Q: What does r2SCAN+SOC give for Rh3InPbS2 in R-3m (remark: The undoped crystal's own electrons and holes change the coefficient by 10 μV/K or more up to 10²¹ per cm³ at 300 K, up to 10²¹ at 600 K and up to 10²¹ at 900 K, and the second set's often at heavier doping and lower temperature too. Those values, of which some even have their sign reversed, hang on the overlap, and on giving electrons and holes the same relaxation time. r2SCAN can close a real gap. HSE06 gives these bands no gap)?
A: The intrinsic Seebeck coefficient at 300 K is -15 μV K⁻¹, the intrinsic Seebeck coefficient at 600 K is -12 μV K⁻¹ and the intrinsic Seebeck coefficient at 900 K is -4 μV K⁻¹.

Q: What does r2SCAN+SOC give for strontium zirconium selenide in #62 (remark: The undoped crystal's own electrons and holes change the coefficient by 10 μV/K or more up to 10¹⁸ per cm³ at 600 K and up to 10¹⁹ at 900 K, and the second set's often at heavier doping and lower temperature too. Those values hang on the gap, and on giving electrons and holes the same relaxation time. r2SCAN usually makes a gap too narrow. HSE06 gives these bands a gap of 0.69 eV)?
A: The intrinsic c-axis thermopower at 300 K is 64 μV K⁻¹.

Q: What does HSE06+SOC give for BaCuTeF in #129?
A: The intrinsic Seebeck coefficient at 900 K is -359 μV K⁻¹.

Q: What does r2SCAN+SOC give for LiInRh4O8 in #216 (remark: The undoped crystal's own electrons and holes change the coefficient by 10 μV/K or more up to 10¹⁸ per cm³ at 600 K and up to 10²⁰ at 900 K, and the second set's often at heavier doping and lower temperature too. Those values, of which some even have their sign reversed, hang on the gap, and on giving electrons and holes the same relaxation time. r2SCAN usually makes a gap too narrow. HSE06 gives these bands a gap of 2.36 eV)?
A: The intrinsic Seebeck coefficient at 600 K is -685 μV K⁻¹ and the intrinsic Seebeck coefficient at 900 K is -490 μV K⁻¹.

Q: What does r2SCAN+SOC give for Bi4SiSe7 in #164 (remark: The undoped crystal's own electrons and holes change the coefficient by 10 μV/K or more up to 10¹⁹ per cm³ at 300 K, up to 10²⁰ at 600 K and up to 10²¹ at 900 K, and the second set's often at heavier doping and lower temperature too. Those values, of which some even have their sign reversed, hang on the gap, and on giving electrons and holes the same relaxation time. r2SCAN usually makes a gap too narrow. HSE06 gives these bands a gap of 0.22 eV)?
A: The intrinsic Seebeck coefficient at 300 K is -112 μV K⁻¹, the intrinsic Seebeck coefficient at 600 K is -85 μV K⁻¹ and the intrinsic Seebeck coefficient at 900 K is -88 μV K⁻¹.

Q: What does HSE06+SOC give for AgCuInGaTe4 in #82?
A: The intrinsic Seebeck coefficient at 600 K is -470 μV K⁻¹ and the intrinsic Seebeck coefficient at 900 K is -295 μV K⁻¹.

Q: What does r2SCAN+SOC give for Sr4SnTe5 in I4/mmm (remark: The undoped crystal's own electrons and holes change the coefficient by 10 μV/K or more up to 10¹⁸ per cm³ at 900 K, and the second set's often at heavier doping and lower temperature too. Those values hang on the gap, and on giving electrons and holes the same relaxation time. r2SCAN usually makes a gap too narrow. HSE06 gives these bands a gap of 1.07 eV)?
A: The intrinsic Seebeck coefficient at 600 K is 28 μV K⁻¹ and the intrinsic Seebeck coefficient at 900 K is -20 μV K⁻¹.

Q: What does r2SCAN+SOC give for FeSi-type OsSi in P213 (remark: The undoped crystal's own electrons and holes change the coefficient by 10 μV/K or more up to 10¹⁸ per cm³ at 300 K, up to 10²⁰ at 600 K and up to 10²⁰ at 900 K, and the second set's often at heavier doping and lower temperature too. Those values hang on the gap, and on giving electrons and holes the same relaxation time. HSE06 gives these bands a gap of 0.77 eV)?
A: The intrinsic Seebeck coefficient at 300 K is 108 μV K⁻¹, the intrinsic Seebeck coefficient at 600 K is 59 μV K⁻¹ and the intrinsic Seebeck coefficient at 900 K is 40 μV K⁻¹.

Task: estimate the HSE06+SOC result for La2OTe2 in #72.
Answer: intrinsic Seebeck coefficient at 300 K -39 μV K⁻¹, intrinsic Seebeck coefficient at 600 K -62 μV K⁻¹ and intrinsic Seebeck coefficient at 900 K -72 μV K⁻¹

Task: estimate the r2SCAN+SOC result for ST12 germanium (remark: The undoped crystal's own electrons and holes change the coefficient by 10 μV/K or more up to 10¹⁸ per cm³ at 600 K and up to 10¹⁹ at 900 K, and the second set's often at heavier doping and lower temperature too. Those values hang on the gap, and on giving electrons and holes the same relaxation time. r2SCAN usually makes a gap too narrow. HSE06 gives these bands a gap of 0.93 eV).
Answer: intrinsic Seebeck coefficient at 600 K -258 μV K⁻¹ and intrinsic Seebeck coefficient at 900 K -194 μV K⁻¹

Q: What does r2SCAN+SOC give for BaAu2GeSeS3 in P1 (remark: The undoped crystal's own electrons and holes change the coefficient by 10 μV/K or more up to 10¹⁸ per cm³ at 900 K, and the second set's often at heavier doping and lower temperature too. Those values hang on the gap, and on giving electrons and holes the same relaxation time. r2SCAN usually makes a gap too narrow. HSE06 gives these bands a gap of 1.44 eV)?
A: The intrinsic Seebeck coefficient at 600 K is -182 μV K⁻¹ and the intrinsic Seebeck coefficient at 900 K is -113 μV K⁻¹.

Q: What does r2SCAN+SOC give for SrSe2 in #140 (remark: The undoped crystal's own electrons and holes change the coefficient by 10 μV/K or more up to 10¹⁸ per cm³ at 900 K, and the second set's often at heavier doping and lower temperature too. Those values hang on the gap, and on giving electrons and holes the same relaxation time. r2SCAN usually makes a gap too narrow. HSE06 gives these bands a gap of 1.47 eV)?
A: The S_a (undoped, 600 K) is -74 μV K⁻¹, the S_a (undoped, 900 K) is -66 μV K⁻¹, the intrinsic c-axis thermopower at 600 K is -83 μV K⁻¹ and the intrinsic c-axis thermopower at 900 K is -34 μV K⁻¹.

Task: estimate the HSE06+SOC result for Cu2MgSnTe4 in I-4.
Answer: intrinsic Seebeck coefficient at 300 K -250 μV K⁻¹, intrinsic Seebeck coefficient at 600 K -142 μV K⁻¹ and intrinsic Seebeck coefficient at 900 K -84 μV K⁻¹

Q: What does r2SCAN+SOC give for Cs2PSe5 in #2?
A: The Seebeck coefficient S of the undoped material in its most conductive direction at 900 K is -920 μV K⁻¹ and the Seebeck coeff. (intrinsic, 3rd most conductive direction, 900 K) is 295 μV K⁻¹.

Task: estimate the r2SCAN+SOC result for ScPSe2S2 in #2.
Answer: intrinsic Seebeck coefficient at 900 K -292 μV K⁻¹

Task: estimate the r2SCAN+SOC result for RbInTe2 in I4/mcm.
Answer: S_a (undoped, 600 K) -515 μV K⁻¹, S_a (undoped, 900 K) -351 μV K⁻¹, intrinsic c-axis thermopower at 600 K -688 μV K⁻¹ and intrinsic c-axis thermopower at 900 K -489 μV K⁻¹

Q: What does HSE06+SOC give for Rb2TeSe4 in #12?
A: The Seebeck coefficient S of the undoped material in its most conductive direction at 900 K is -780 μV K⁻¹, the intrinsic S at T = 900 K along the principal axis with the second-largest σ is 694 μV K⁻¹ and the Seebeck coeff. (intrinsic, 3rd most conductive direction, 900 K) is 259 μV K⁻¹.

Q: What does r2SCAN+SOC give for RbC8 in Fddd (remark: The undoped crystal's own electrons and holes change the coefficient by 10 μV/K or more up to 10²¹ per cm³ at 300 K, up to 10²¹ at 600 K and up to 10²¹ at 900 K, and the second set's often at heavier doping and lower temperature too. Those values, of which some even have their sign reversed, hang on the overlap, and on giving electrons and holes the same relaxation time. r2SCAN can close a real gap. HSE06 gives these bands no gap)?
A: The S_a (undoped, 300 K) is -7 μV K⁻¹, the S_a (undoped, 600 K) is -14 μV K⁻¹, the S_a (undoped, 900 K) is -22 μV K⁻¹, the Seebeck coefficient S_b of the undoped material at 600 K is -13 μV K⁻¹ and the Seebeck coefficient S_b of the undoped material at 900 K is -20 μV K⁻¹.

Task: estimate the r2SCAN+SOC result for Ta3Ru5B2 in #127 (remark: The undoped crystal's own electrons and holes change the coefficient by 10 μV/K or more up to 10²¹ per cm³ at 300 K, up to 10²¹ at 600 K and up to 10²¹ at 900 K, and the second set's often at heavier doping and lower temperature too. Those values, of which some even have their sign reversed, hang on the overlap, and on giving electrons and holes the same relaxation time. r2SCAN can close a real gap. HSE06 gives these bands no gap).
Answer: intrinsic Seebeck coefficient at 300 K -3 μV K⁻¹, intrinsic Seebeck coefficient at 600 K -5 μV K⁻¹ and intrinsic Seebeck coefficient at 900 K -7 μV K⁻¹

Q: What does r2SCAN+SOC give for Ag2GeSe2S in Cmc21 (remark: The undoped crystal's own electrons and holes change the coefficient by 10 μV/K or more up to 10¹⁸ per cm³ at 600 K and up to 10¹⁹ at 900 K, and the second set's often at heavier doping and lower temperature too. Those values, of which some even have their sign reversed, hang on the gap, and on giving electrons and holes the same relaxation time. r2SCAN usually makes a gap too narrow. HSE06 gives these bands a gap of 1.05 eV)?
A: The S_a (undoped, 300 K) is -343 μV K⁻¹, the S_a (undoped, 600 K) is -164 μV K⁻¹, the S_a (undoped, 900 K) is -106 μV K⁻¹, the Seebeck coefficient S_b of the undoped material at 300 K is -730 μV K⁻¹, the Seebeck coefficient S_b of the undoped material at 600 K is -359 μV K⁻¹ and the Seebeck coefficient S_b of the undoped material at 900 K is -235 μV K⁻¹.

Q: What does r2SCAN+SOC give for Cu2HfSeS2 in #12 (remark: The undoped crystal's own electrons and holes change the coefficient by 10 μV/K or more up to 10¹⁹ per cm³ at 900 K, and the second set's often at heavier doping and lower temperature too. Those values hang on the gap, and on giving electrons and holes the same relaxation time. r2SCAN usually makes a gap too narrow)?
A: The intrinsic Seebeck coefficient at 600 K is -179 μV K⁻¹ and the intrinsic Seebeck coefficient at 900 K is -181 μV K⁻¹.

Q: What does r2SCAN+SOC give for LaPdSb in #194 (remark: The undoped crystal's own electrons and holes change the coefficient by 10 μV/K or more up to 10²⁰ per cm³ at 300 K, up to 10²⁰ at 600 K and up to 10²⁰ at 900 K, and the second set's often at heavier doping and lower temperature too. Those values, of which some even have their sign reversed, hang on the overlap, and on giving electrons and holes the same relaxation time)?
A: The S_a (undoped, 300 K) is -10 μV K⁻¹, the S_a (undoped, 600 K) is 5 μV K⁻¹, the S_a (undoped, 900 K) is 17 μV K⁻¹, the intrinsic c-axis thermopower at 300 K is -58 μV K⁻¹, the intrinsic c-axis thermopower at 600 K is -87 μV K⁻¹ and the intrinsic c-axis thermopower at 900 K is -102 μV K⁻¹.

Task: estimate the r2SCAN+SOC result for PtIn8O8 in #225 (remark: The undoped crystal's own electrons and holes change the coefficient by 10 μV/K or more up to 10¹⁸ per cm³ at 900 K, and the second set's often at heavier doping and lower temperature too. Those values hang on the gap, and on giving electrons and holes the same relaxation time. r2SCAN usually makes a gap too narrow. HSE06 gives these bands a gap of 1.66 eV).
Answer: intrinsic Seebeck coefficient at 900 K -518 μV K⁻¹

Q: What does r2SCAN+SOC give for BaAg2Hg2O4 in #125?
A: The intrinsic Seebeck coefficient at 900 K is -563 μV K⁻¹.

Task: estimate the HSE06+SOC result for ordered SnSe0.5S1.5 in #8.
Answer: Seebeck coefficient S of the undoped material in its most conductive direction at 900 K -217 μV K⁻¹, intrinsic S at T = 900 K along the principal axis with the second-largest σ -969 μV K⁻¹ and Seebeck coeff. (intrinsic, 3rd most conductive direction, 900 K) -433 μV K⁻¹

Q: What does r2SCAN+SOC give for AgZnGaSe3 in Cm (remark: The undoped crystal's own electrons and holes change the coefficient by 10 μV/K or more up to 10¹⁸ per cm³ at 600 K and up to 10¹⁹ at 900 K, and the second set's often at heavier doping and lower temperature too. Those values, of which some even have their sign reversed, hang on the gap, and on giving electrons and holes the same relaxation time. r2SCAN usually makes a gap too narrow. HSE06 gives these bands a gap of 1.14 eV)?
A: The intrinsic Seebeck coefficient at 600 K is -319 μV K⁻¹ and the intrinsic Seebeck coefficient at 900 K is -211 μV K⁻¹.

Q: What does r2SCAN+SOC give for Bi4GeS7 in Cm (remark: The undoped crystal's own electrons and holes change the coefficient by 10 μV/K or more up to 10¹⁹ per cm³ at 600 K and up to 10²⁰ at 900 K, and the second set's often at heavier doping and lower temperature too. Those values, of which some even have their sign reversed, hang on the gap, and on giving electrons and holes the same relaxation time. r2SCAN usually makes a gap too narrow. HSE06 gives these bands a gap of 0.56 eV)?
A: The intrinsic Seebeck coefficient at 300 K is -303 μV K⁻¹, the intrinsic Seebeck coefficient at 600 K is -164 μV K⁻¹ and the intrinsic Seebeck coefficient at 900 K is -126 μV K⁻¹.

Q: What does HSE06+SOC give for AgZnInTe3 in #8?
A: The Seebeck coefficient S of the undoped material in its most conductive direction at 600 K is -164 μV K⁻¹, the Seebeck coefficient S of the undoped material in its most conductive direction at 900 K is -114 μV K⁻¹, the intrinsic S at T = 600 K along the principal axis with the second-largest σ is -552 μV K⁻¹, the intrinsic S at T = 900 K along the principal axis with the second-largest σ is -377 μV K⁻¹, the Seebeck coeff. (intrinsic, 3rd most conductive direction, 600 K) is -738 μV K⁻¹ and the Seebeck coeff. (intrinsic, 3rd most conductive direction, 900 K) is -513 μV K⁻¹.

Task: estimate the r2SCAN+SOC result for WMo2Te6 in #156 (remark: The undoped crystal's own electrons and holes change the coefficient by 10 μV/K or more up to 10¹⁸ per cm³ at 600 K and up to 10¹⁹ at 900 K, and the second set's often at heavier doping and lower temperature too. Those values hang on the gap, and on giving electrons and holes the same relaxation time. r2SCAN usually makes a gap too narrow. HSE06 gives these bands a gap of 0.87 eV).
Answer: intrinsic Seebeck coefficient at 600 K 19 μV K⁻¹

Q: What does r2SCAN+SOC give for epsilon-gallium selenide?
A: The S_a (undoped, 900 K) is -662 μV K⁻¹ and the intrinsic c-axis thermopower at 900 K is 458 μV K⁻¹.

Q: What does HSE06+SOC give for Ag2InGaSe4 in #82?
A: The S_a (undoped, 600 K) is -724 μV K⁻¹, the S_a (undoped, 900 K) is -489 μV K⁻¹, the intrinsic c-axis thermopower at 600 K is -684 μV K⁻¹ and the intrinsic c-axis thermopower at 900 K is -479 μV K⁻¹.

Q: What does HSE06+SOC give for AgBi2Se3Cl in #11?
A: The intrinsic Seebeck coefficient at 600 K is -1 μV K⁻¹ and the intrinsic Seebeck coefficient at 900 K is 48 μV K⁻¹.